Simulation summary

r²SCAN with spin-orbit coupling in second variation predicts that Li2MnSn3O8 (R-3m) has an orbital magnetic moment of the most magnetic atom (r2SCAN) of -0.001 μ_B.